Crystal & Symmetry & Theory & Result \\
\hline
cubic aluminum nitride & F$\bar{4}$3m & r²SCAN & volume of the unit cell 83.29 Å³; number of atoms in the cell 8 \\
B2 rubidium iodide & - & SevenNet-l3i5 (machine-learned potential) & unit cell volume 90.07 Å³; number of formula units Z 1 \\
Na$_{3}$CaFe$_{2}$(PO$_{4}$)$_{3}$ & Cmcm & r²SCAN+U & volume of the unit cell 967.7 Å³; number of formula units Z 4 \\
Ba$_{2}$CaCu$_{2}$Si$_{2}$ & R$\bar{3}$m & rev-vdW-DF2 & cell volume (hexagonal axes, Z = 3) 590.7 Å³ \\
Hf$_{3}$CN$_{2}$ & P$\bar{3}$m1 & LDA & unit cell volume (Z = 1) 68.62 Å³ \\
RbMg$_{4}$As$_{3}$ & P4/mmm & PBEsol & cell volume V 205.0 Å³; number of formula units Z 1; volume per atom 25.63 Å³ \\
MgGeAs2 & I-42d & r²SCAN-L & conventional cell volume (16 atoms) 395.1 Å³ \\
TiZr$_{15}$ & Pm$\bar{3}$m & HSE06 & unit cell volume 363.6 Å³; number of formula units Z 1 \\
VCo$_{3}$ & P6$_{3}$/mmc & HSE06 & unit cell volume (Z = 6) 248.0 Å³ \\
PbSnS$_{2}$ & C2/m & MACE-MPA-0 (machine-learned potential) & unit cell volume 209.4 Å³; number of formula units Z 2 \\
C6H6S6 & P21/c & rVV10 & unit cell volume 479.6 Å³; number of atoms in the cell 36 \\
SrPdGe$_{2}$As & I4mm & r²SCAN & unit cell volume (Z = 2) 209.0 Å³ \\